* In1 S3 Sc1 Zn1 (Cmcm, no. 63): DFT (r2SCAN) effective hole mass along the crystallographic c axis 0.40 mₑ, effective mass of holes in the b direction 0.72 mₑ, effective mass of holes in the a direction 1.3 mₑ
* Mg2 Rh1 Zr1 (F$\bar{4}$3m, no. 216), $\mathrm{In_{Mg}}$ defect (next to 4 Mg and 4 Zr), site fraction 1/16: MACE-MPA-0 (machine-learned potential) substitution energy E$_{sub}$ -0.3 eV
* Co6 Li1 P4 (P$\bar{6}$m2, no. 187): DFT (r2SCAN) d ln μ/d ln V of the magnetic moment μ 3.77, B 209 GPa
* Ca1 Mn1 O4 Sn1(103) surface (Imma, no. 74): r²SCAN+U E$_{vac}$ − E$_{VBM}$ 4.0 eV